When the calcium gallium oxide Ca2Ga2O5 (Ima2) (-1.2% uniaxial deformation along [010]) is calculated with DFT (r2SCAN), the first-shell Ga bond distance (max.) is 2.115 Å and the mean strain normal to the load axis is 0.402 %.